DFT results

Within DFT-r2SCAN, Nb2Pd9Sb in P4/mmm is found to have a unit cell volume (12 atoms) of 188.5 Å³.
Within DFT-r2SCAN, TiMoSi4 in F222 is found to have a unit-cell volume of 327.6 Å³, a number of formula units Z of 4 and a volume per atom of 13.65 Å³.